First-principles data

Task: estimate the MACE-MPA-0 (machine-learned potential) result for tetragonal Ti3NP in No. 140.
Answer: volume per atom 13.0 A^3/atom

Q: What does r2SCAN give for rhombohedral SrBaSeTe in No. 160?
A: The calculated band gap E_g is 2.08 eV.

Q: What does PBEsol give for the (010) face of orthorhombic IrCaSr2 in No. 62 (14.5 Å slab) (remark: doubtful: the k-mesh, or the interpolation on it, may be too coarse)?
A: The work function Φ is 2.51 eV.

Q: What does HSE06 give for pyrochlore Sn2Bi2O7?
A: The optical dielectric constant is 5.11, the index of refraction (n) is 2.26, the birefringence Δn is 0.000, the electronic zero-frequency reflectivity R(0) is 0.149 and the electronic polarizability is 20.7 Å³ per formula unit.

Q: What does HSE06 give for monoclinic TcK2I2Br4 in No. 12?
A: The calculated minimum direct energy gap is 2.36 eV.

Q: What does r2SCAN give for tetragonal GaCa2SrO in No. 123?
A: The density of electronic states at ε_F is 0.57 per eV per atom.

Task: estimate the r²SCAN+rVV10 result for monoclinic CdMg2Se3 in No. 9.
Answer: centroid of the Mg-projected phonon DOS 251 cm^-1, centroid of the Cd-projected phonon DOS 100 cm^-1 and centroid of the Se-projected phonon DOS 140 cm^-1

Task: estimate the HSE06 result for MgScCu2 in Fm-3m.
Answer: mean density of states in a window of roughly ±0.2 eV centred on E_F 0.526 states/eV per atom and mean Fermi velocity ⟨v_F⟩ 6.405 10⁵ m/s